DFT results

[HSE06+D3] orthorhombic ZrSnO4 [Cmmm, No. 65]: unit-cell volume = 146.5 Å³, number of atoms in the cell = 12
[r2SCAN meta-GGA] orthorhombic SnHfO4 [Cmmm, No. 65]: unit-cell volume = 147.6 Å³, number of atoms in the cell = 12
[r2SCAN meta-GGA] Hf2TaNbC4 [I-4m2]: unit-cell volume (16 atoms) = 188.2 Å³, volume per atom = 11.76 Å³
[r2SCAN meta-GGA] tetragonal Sr5AuIn4 [P4/mmm, No. 123]: unit-cell volume (Z = 1) = 321.8 Å³
[PET-MAD-S 1.6 (machine-learned potential)] tetragonal SrLa2Hg3 [P4/mmm, No. 123]: unit-cell volume (Z = 1) = 182.1 Å³
[PET-OMat-S (machine-learned potential)] HfZr2SiO8 [P-4m2]: unit-cell volume (12 atoms) = 131.9 Å³
[GGA-PBE] orthorhombic NaGd2CuS4 [Cmcm, No. 63]: unit-cell volume = 718.7 Å³, number of atoms in the cell = 32, volume per atom = 22.46 Å³
[r2SCAN meta-GGA] Na2CdSnTe4 [I-4]: unit-cell volume (16 atoms) = 614.0 Å³
[r2SCAN meta-GGA] ZrGeO3 [R-3]: unit-cell volume (hexagonal axes, Z = 6) = 494.4 Å³, volume per atom = 16.48 Å³
[PET-OMAD-S (machine-learned potential)] rhombohedral TaWCSi [R3m, No. 160] (remark: doubtful: it relaxed to a cell whose proportions differ from the given one's by over 8%): unit-cell volume (hexagonal axes, 12 atoms) = 157.9 Å³
[HISS] orthorhombic BaGa2Se2Te2 [Cccm, No. 66]: unit-cell volume = 914.8 Å³, number of atoms in the cell = 28, volume per atom = 32.67 Å³
[r2SCAN+rVV10] oxammite ((NH4)2C2O4·H2O): unit-cell volume = 296.8 Å³, number of formula units Z = 2, volume per atom = 7.810 Å³
[PET-OMAD-S (machine-learned potential)] CsYAl8 [C2/m]: unit-cell volume = 436.8 Å³, number of atoms in the cell = 20
[r2SCAN+D4] Y2TaC2 [P-3m1]: unit-cell volume = 84.55 Å³, number of formula units Z = 1, volume per atom = 16.91 Å³
[PET-OMat-S (machine-learned potential)] cubic Tl3NbSe4 [I-43m, No. 217]: unit-cell volume = 522.4 Å³, number of formula units Z = 2
[HSE06+D3] tetragonal Ba2ZnGaAsO3 [P4/nmm, No. 129]: unit-cell volume = 266.7 Å³, number of formula units Z = 2
[GGA-PBEsol] orthorhombic Ti2NbNi3 [Amm2, No. 38]: unit-cell volume (Z = 2) = 160.2 Å³, volume per atom = 13.35 Å³
[r2SCAN+rVV10] orthorhombic CaZn2 [Imma, No. 74]: unit-cell volume (12 atoms) = 243.5 Å³
[r2SCAN+D3(BJ)] AsSeCl [P3m1]: unit-cell volume = 71.59 Å³, number of formula units Z = 1
[SevenNet-l3i5 (machine-learned potential)] monoclinic Sn4C5 [C2/m, No. 12]: unit-cell volume (Z = 2) = 268.0 Å³
[r2SCAN meta-GGA] Hf8Pd11 [P4/mmm]: unit-cell volume (19 atoms) = 343.5 Å³
[r2SCAN meta-GGA] orthorhombic LuPd2Si [Pnma, No. 62]: unit-cell volume (Z = 4) = 270.0 Å³
[r2SCAN+rVV10] U2NiSb4 [P-4m2]: unit-cell volume (Z = 1) = 172.4 Å³, volume per atom = 24.63 Å³
[GFN1-xTB (tight binding)] In3AlP4 [I212121]: unit-cell volume = 802.2 Å³, number of formula units Z = 4
[r2SCAN meta-GGA] tetragonal Sc5O4 [I4/m, No. 87]: unit-cell volume = 223.0 Å³, number of atoms in the cell = 18
[r2SCAN+U] orthorhombic In11TiW12O48 [Cmmm, No. 65]: unit-cell volume = 1734 Å³, number of formula units Z = 2
[r2SCAN meta-GGA] orthorhombic Hg5BeSe5Te [Pmm2, No. 25]: unit-cell volume (Z = 1) = 339.9 Å³, volume per atom = 28.32 Å³
[GFN1-xTB (tight binding)] SnSiGe2 [R3m]: unit-cell volume (hexagonal axes) = 304.2 Å³, number of formula units Z = 3
[PET-MAD-S 1.6 (machine-learned potential)] tetragonal YPO4: unit-cell volume (Z = 4) = 287.1 Å³
[SevenNet-0 (machine-learned potential)] rock-salt CdTe: unit-cell volume (Z = 4) = 231.8 Å³
[r2SCAN meta-GGA] AgSnF8 [Cc]: unit-cell volume = 555.2 Å³, number of formula units Z = 4
[r2SCAN+D3(BJ)] Sb2SeTe2 [C2/m]: unit-cell volume = 619.5 Å³, number of formula units Z = 4